First-principles data

DFT (PBEsol) gives CdPb3F8 [Pm-3m] a mean electronic relative permittivity of 3.347, a mean linear thermal expansion coefficient at 300 K of 24.13 10⁻⁶/K, a mean Grüneisen parameter at 300 K of 2.514, a heat capacity at constant pressure at 300 K of 295.4 J/(mol K), an entropy at 298.15 K of 415.2 J/(mol K) and a long-wavelength refractive index (mean over directions) of 1.829.
DFT (PBEsol) predicts that ordered Rb0.75K0.25Cl [No. 221] has a mean electronic relative permittivity of 2.389, a mean linear thermal expansion coefficient at 300 K of 38.50 10⁻⁶/K, a mean Grüneisen parameter at 300 K of 1.652, a heat capacity at constant pressure at 300 K of 51.72 J/(mol K), an entropy at 298.15 K of 92.86 J/(mol K) and a long-wavelength refractive index (mean over directions) of 1.546.
DFT (PBEsol) gives Rb4Br3Cl [Pm-3m] a mean electronic relative permittivity of 2.536, a mean linear thermal expansion coefficient at 300 K of 40.18 10⁻⁶/K, a mean Grüneisen parameter at 300 K of 1.665, a heat capacity at constant pressure at 300 K of 209.20 J/(mol K), an entropy at 298.15 K of 422.56 J/(mol K) and a long-wavelength refractive index (mean over directions) of 1.593.
DFT (PBEsol) gives α-cesium chloride (CsCl) [No. 221] (external pressure of 1.5 GPa) a mean electronic relative permittivity of 3.115, a mean linear thermal expansion coefficient at 300 K of 32.54 10⁻⁶/K, a mean Grüneisen parameter at 300 K of 2.001, a heat capacity at constant pressure at 300 K of 51.80 J/(mol K), an entropy at 298.15 K of 94.90 J/(mol K) and a long-wavelength refractive index (mean over directions) of 1.765. Experiment gives CsCl (CsCl type, Pm-3m) at ambient pressure a Grüneisen parameter of 2.027 (293 K). Experiment gives CsCl (Pm-3m) at ambient pressure an electronic permittivity of 2.69, a linear thermal expansion coefficient of 44.8 10⁻⁶/K (300 K), a heat capacity of 52.5 J/(mol K) (298.15 K) and a standard entropy of 101.17 J/(mol K) (298 K). Experiment gives CsCl (cubic, Pm-3m) at ambient pressure a refractive index of 1.6418 (at 589 nm, 298 K).